Simulation summary

At the DFT-r2SCAN level, Mn4SeS3 (No. 44) shows a unit cell volume of 283.2 Å³, a number of formula units Z of 2 and a volume per atom of 17.70 Å³. According to DFT-PBE, fcc Cu has a unit cell volume (4 atoms) of 47.98 Å³. At the DFT-r2SCAN level, HfP2O7 (P-1) shows a unit cell volume of 1130 Å³, a number of formula units Z of 8 and a volume per atom of 14.13 Å³. At the HSEsol level, AgKS (No. 194) shows a unit cell volume (6 atoms) of 145.1 Å³ and a volume per atom of 24.18 Å³. At the DFT-r2SCAN level, Pt3NiLi2 (No. 189) shows a unit cell volume (Z = 1) of 81.36 Å³ and a volume per atom of 13.56 Å³. According to SevenNet-l3i5 (machine-learned potential), Ga2Ni2NbTa (No. 115) has a unit cell volume of 94.25 Å³ and a number of formula units Z of 1. According to DFT-r2SCAN, tetragonal Ru2Sr3O7 has a unit cell volume of 315.1 Å³, a number of atoms in the cell of 24 and a volume per atom of 13.13 Å³. According to DFT-r2SCAN, Fe2CrB12 (No. 58) has a unit cell volume of 216.9 Å³ and a number of atoms in the cell of 30. At the DFT-r2SCAN level, CdSb-type ZnSb shows a unit cell volume of 391.2 Å³ and a number of atoms in the cell of 16. At the PBE+rVV10L level, B2 WMo (Pm-3m) shows a unit cell volume of 31.73 Å³ and a number of formula units Z of 1. At the HSE06+D3(BJ) level, PtSnZrSe6 (No. 8) shows a unit cell volume (18 atoms) of 405.6 Å³. At the DFT-r2SCAN level, In2Hg2Sr (No. 139) shows a unit cell volume of 271.6 Å³ and a number of formula units Z of 2. According to r2SCAN+rVV10, RbPHSe3 (C2/m) has a unit cell volume (24 atoms) of 623.8 Å³ and a volume per atom of 25.99 Å³. At the DFT-PBEsol level, GaAlCu2O4 (No. 149) shows a unit cell volume of 249.5 Å³ and a number of atoms in the cell of 24. According to DFT-PBE, Ba2HfPbO6 (P4/mmm) has a unit cell volume of 155.6 Å³, a number of atoms in the cell of 10 and a volume per atom of 15.56 Å³. At the DFT-PBEsol level, W2MoTi3Ge2Si (No. 38) shows a unit cell volume of 272.5 Å³ and a number of formula units Z of 2.